{"compound": "Mn3O4F2", "space_group": "P1", "method": "r²SCAN+U", "Mn–O nearest-neighbor distance [Å]": 1.79, "Mn–F nearest-neighbor distance [Å]": 1.91}